Computed values

La2CoGeO6 (#14); r2SCAN+U; mean force-constant self-term for La: 183 N/m; mean force-constant self-term for Co: 185 N/m; mean force-constant self-term for Ge: 405 N/m; mean force-constant self-term for O: 175 N/m
Zr4Pt2N (Fd-3m); r2SCAN; mean force-constant self-term for Zr: 178 N/m; mean force-constant self-term for Pt: 123 N/m; mean force-constant self-term for N: 156 N/m
Ag3SnP7 (#11); r2SCAN; mean force-constant self-term for Ag: 70 N/m; mean force-constant self-term for Sn: 131 N/m; mean force-constant self-term for P: 200 N/m
La3MnFeS7 (#173); r2SCAN; mean force-constant self-term for La: 106 N/m; mean force-constant self-term for Mn: 75 N/m; mean force-constant self-term for Fe: 195 N/m; mean force-constant self-term for S: 102 N/m
RbCrO3Cl (P21/c); r2SCAN; mean force-constant self-term for Rb: 31 N/m; mean force-constant self-term for Cr: 953 N/m; mean force-constant self-term for Cl: 93 N/m; mean force-constant self-term for O: 286 N/m
CoCrSbO6 (#102); r2SCAN+U; mean force-constant self-term for Co: 429 N/m; mean force-constant self-term for Cr: 404 N/m; mean force-constant self-term for Sb: 522 N/m; mean force-constant self-term for O: 259 N/m
Mg4As2O (#139); r2SCAN; mean force-constant self-term for Mg: 95 N/m; mean force-constant self-term for As: 112 N/m; mean force-constant self-term for O: 153 N/m
La2GeI2 (#164); r2SCAN+rVV10; mean force-constant self-term for La: 98 N/m; mean force-constant self-term for Ge: 85 N/m; mean force-constant self-term for I: 45 N/m
Ti3GeO8 (C222); r2SCAN; mean force-constant self-term for Ti: 351 N/m; mean force-constant self-term for Ge: 379 N/m; mean force-constant self-term for O: 236 N/m
CrSbO5 (#15); r2SCAN+U; mean force-constant self-term for Cr: 736 N/m; mean force-constant self-term for Sb: 516 N/m; mean force-constant self-term for O: 251 N/m
matlockite-type PbBrF; r2SCAN; mean force-constant self-term for Pb: 63 N/m; mean force-constant self-term for Br: 42 N/m; mean force-constant self-term for F: 48 N/m
LiMnO4·3H2O (#186); r2SCAN+rVV10; mean force-constant self-term for Li: 61 N/m; mean force-constant self-term for Mn: 1133 N/m; mean force-constant self-term for O: 414 N/m; mean force-constant self-term for H: 278 N/m
SrAg2Se2 (#164); r2SCAN+rVV10; mean force-constant self-term for Ag: 34 N/m; mean force-constant self-term for Sr: 77 N/m; mean force-constant self-term for Se: 90 N/m
BaB2S6 (#64); r2SCAN; mean force-constant self-term for Ba: 46 N/m; mean force-constant self-term for B: 255 N/m; mean force-constant self-term for S: 184 N/m
Al3AsTe3 (Cm); r2SCAN+rVV10; mean force-constant self-term for Al: 140 N/m; mean force-constant self-term for As: 158 N/m; mean force-constant self-term for Te: 114 N/m
C2H5Li2NO6S (#33); r2SCAN+rVV10; mean force-constant self-term for Li: 83 N/m; mean force-constant self-term for C: 867 N/m; mean force-constant self-term for O: 385 N/m; mean force-constant self-term for N: 999 N/m; mean force-constant self-term for H: 250 N/m; mean force-constant self-term for S: 1254 N/m
δ-RbPbI3; r2SCAN+rVV10; mean force-constant self-term for Rb: 18 N/m; mean force-constant self-term for Pb: 56 N/m; mean force-constant self-term for I: 36 N/m
V2OF5 (#1); r2SCAN+U; mean force-constant self-term for V: 421 N/m; mean force-constant self-term for O: 238 N/m; mean force-constant self-term for F: 127 N/m
La3ScO6 (Cmc21); r2SCAN; mean force-constant self-term for La: 196 N/m; mean force-constant self-term for Sc: 346 N/m; mean force-constant self-term for O: 135 N/m
YNi2SbO6 (#146); r2SCAN+U; mean force-constant self-term for Y: 236 N/m; mean force-constant self-term for Ni: 189 N/m; mean force-constant self-term for Sb: 559 N/m; mean force-constant self-term for O: 211 N/m
black dioptase (CuSiO3) (#148); r2SCAN; mean force-constant self-term for Cu: 247 N/m; mean force-constant self-term for Si: 728 N/m; mean force-constant self-term for O: 342 N/m
V3S4 (#12); r2SCAN; mean force-constant self-term for V: 160 N/m; mean force-constant self-term for S: 161 N/m
NiUO4 (Imma); r2SCAN+U; mean force-constant self-term for Ni: 154 N/m; mean force-constant self-term for U: 612 N/m; mean force-constant self-term for O: 175 N/m
hexagonal KLiSO4; r2SCAN; mean force-constant self-term for K: 35 N/m; mean force-constant self-term for Li: 80 N/m; mean force-constant self-term for S: 1266 N/m; mean force-constant self-term for O: 363 N/m
Ba3OSe2 (#15); r2SCAN+rVV10; mean force-constant self-term for Ba: 78 N/m; mean force-constant self-term for O: 96 N/m; mean force-constant self-term for Se: 51 N/m
Bi3Al5S12 (#230); r2SCAN; mean force-constant self-term for Bi: 68 N/m; mean force-constant self-term for Al: 168 N/m; mean force-constant self-term for S: 130 N/m
HgCdTe2 (#8); r2SCAN+rVV10; mean force-constant self-term for Hg: 62 N/m; mean force-constant self-term for Cd: 76 N/m; mean force-constant self-term for Te: 103 N/m
lanarkite-type Pb2MoO5; r2SCAN; mean force-constant self-term for Pb: 112 N/m; mean force-constant self-term for Mo: 944 N/m; mean force-constant self-term for O: 208 N/m
BaSi(PO4)2 (C2/m); r2SCAN; mean force-constant self-term for Ba: 91 N/m; mean force-constant self-term for Si: 484 N/m; mean force-constant self-term for P: 1056 N/m; mean force-constant self-term for O: 389 N/m
Rb2SeCl6 (#225); r2SCAN+rVV10; mean force-constant self-term for Rb: 23 N/m; mean force-constant self-term for Se: 212 N/m; mean force-constant self-term for Cl: 59 N/m
GeSe2 (Ibam); r2SCAN+rVV10; mean force-constant self-term for Ge: 224 N/m; mean force-constant self-term for Se: 125 N/m
TiRuRhAl (#216); r2SCAN; mean force-constant self-term for Ti: 200 N/m; mean force-constant self-term for Ru: 241 N/m; mean force-constant self-term for Rh: 220 N/m; mean force-constant self-term for Al: 159 N/m